Calculated properties

Calculations on Pd7Se4 in P21212 with r²SCAN yield a unit-cell volume of 386.5 Å³ and a number of atoms in the cell of 22.
With r²SCAN, we obtain for Rb2CuVO4 in P21/c a unit cell volume of 597.1 Å³ and a number of atoms in the cell of 32.
Calculations on hexagonal Mo4SiC2P in P-6m2 with AM05 yield a unit cell volume of 99.11 Å³ and a number of atoms in the cell of 8.
Calculations on orthorhombic Rb3Li2I5 in Immm with PBEsol yield a unit-cell volume of 737.1 Å³ and a number of formula units Z of 2.
Calculations on orthorhombic Sn2STe in Pmn21 with r²SCAN+rVV10 yield a unit cell volume (8 atoms) of 228.4 Å³.
Calculations on hexagonal HfPtGa in P-6m2 with PBEsol yield a cell volume (Z = 1) of 49.41 Å³.
With WC, we obtain for tetragonal TaZnAl2 in I-4m2 a unit cell volume of 122.9 Å³ and a number of atoms in the cell of 8.
With r²SCAN+rVV10, we obtain for MgAl2Se4 in P-42m a conventional cell volume (Z = 1) of 174.4 Å³ and a volume per atom of 24.92 Å³.